Simulation summary

## LaGe2TaO8 (space group I-4m2, no. 119)
DFT (PBEsol) results
refractive index difference ne − no: 0.127